DFT results

compound  symmetry  system  functional  vibrational heat capacity at 298 K from PBEsol harmonic phonon calculations [J/(mol K)]  measured
HfAuGa  F-43m  element: Au  PBEsol, harmonic, at constant volume  72.0  -
SmCo2P2  I4/mmm  -  PBEsol, harmonic, at constant volume  110.0  -
LiLuSi2O6  C2/c  -  PBEsol, harmonic, at constant volume  169  -
CaPtSn  Pnma  element: Sn  PBEsol, harmonic, at constant volume  72.3  -
TaO2I  Cmcm  -  PBEsol, harmonic, at constant volume  82.0  -
NaN3 (sodium azide)  I4/mcm  element: Na  PBEsol, harmonic, at constant volume  72.0  NaN3 (R-3m): heat capacity 76.61 J/(mol K) (298 K)
LiSc3C4  Immm  -  PBEsol, harmonic, at constant volume  144.8  -
PbSbO2I  I4mm  -  PBEsol, harmonic, at constant volume  114.0  -
LaIrGe2  Cmcm  element: Ge  PBEsol, harmonic, at constant volume  95.6  -
Hg3Te2I2  C2  -  PBEsol, harmonic, at constant volume  172.2  -
Li3ZnSbO5  Cm  element: Sb  PBEsol, harmonic, at constant volume  194  -
Zr2Cu6P5  R-3m  -  PBEsol, harmonic, at constant volume  292  -